Ga₈HfNa (space group C2/m, #12) / PBEsol / cell volume V (Z = 2) 377.0 Å³ / volume per atom 18.85 Å³